{"compound": "F4PbPd", "space_group": "I4/mcm", "system": "positive charge carriers (holes)", "method": "r²SCAN + spin-orbit coupling", "remark": "The undoped crystal's own electrons and holes change the coefficient by 10 μV/K or more up to 10¹⁹ per cm³ at 900 K, and the second set's often at heavier doping and lower temperature too. Those values, of which some even have their sign reversed, hang on the gap, and on giving electrons and holes the same relaxation time. r2SCAN usually makes a gap too narrow. HSE06 gives these bands a gap of 2.87 eV; The holes are so heavy that they may hop rather than move in bands, which the calculation assumes", "Seebeck coefficient at 900 K and a carrier concentration of 1e+18 cm⁻³ [uV/K]": -124, "Seebeck coefficient at 900 K and a carrier concentration of 1e+19 cm⁻³ [uV/K]": 652, "Seebeck coefficient at 900 K and a carrier concentration of 1e+20 cm⁻³ [uV/K]": 480, "Seebeck coefficient at 900 K and a carrier concentration of 1e+21 cm⁻³ [uV/K]": 283}